Simulation summary

Q: What does PBE give for Cs1 In1 O2 (I-42d)?
A: The unit-cell volume is 349.9 Å³ and the number of atoms in the cell is 16.

Task: estimate the r2SCAN+U+rVV10 result for NiMo2O7 (Pa-3).
Answer: unit-cell volume 663.6 Å³ and number of atoms in the cell 40